DFT results

Crystal, Symmetry, Functional, Isochoric specific heat at 298 K [J/(g K)]
orthorhombic CsGdHgSe3, #63, r²SCAN+rVV10, 0.201